DFT results

compound, symmetry, case, method, result
CoCu₂O₂Se₂Sr₂(100), No. 139, 3.9 Å thick film, DFT (PBEsol), mean distance to the nearest neighbour 2.221 Å; distance between the film's outermost nuclei 7.383 Å; shortest distance between two atoms 1.941 Å
S₄TaY, No. 15, -, r2SCAN+rVV10, energy above hull 92 meV/atom; cohesive energy 5.71 eV/atom; density 4.61 g/cm³; formation energy with spin-orbit coupling -1.540 eV/atom